Task: estimate the DFT (r2SCAN) result for B2 YCd.
Answer: avg. Bader vol. (Y) 18.4 Å^3 and avg. Bader vol. (Cd) 33.8 Å^3

Task: estimate the DFT (r2SCAN) result for tetragonal Ba4CaMg [No. 123].
Answer: avg. Bader vol. (Ba) 51.8 Å^3, avg. Bader vol. (Ca) 65.5 Å^3 and avg. Bader vol. (Mg) 55.1 Å^3

Task: estimate the DFT (r2SCAN) result for rhombohedral Sc2Pd3Sn2 [No. 160].
Answer: avg. Bader vol. (Sc) 11.2 Å^3, avg. Bader vol. (Pd) 21.5 Å^3 and avg. Bader vol. (Sn) 23.7 Å^3

Task: estimate the DFT (r2SCAN) result for hexagonal Ba2AgZnSn2 [No. 187].
Answer: avg. Bader vol. (Ba) 30.3 Å^3, avg. Bader vol. (Ag) 29.2 Å^3, avg. Bader vol. (Zn) 25.2 Å^3 and avg. Bader vol. (Sn) 40.0 Å^3

Task: estimate the DFT (r2SCAN) result for monoclinic Pd3Se2 [No. 15].
Answer: avg. Bader vol. (Pd) 16.5 Å^3 and avg. Bader vol. (Se) 19.0 Å^3

Q: What does DFT (r2SCAN) give for tetragonal Ca2ScRh5B2 [No. 127]?
A: The avg. Bader vol. (Ca) is 11.5 Å^3, the avg. Bader vol. (Sc) is 10.4 Å^3, the avg. Bader vol. (Rh) is 19.4 Å^3 and the avg. Bader vol. (B) is 7.8 Å^3.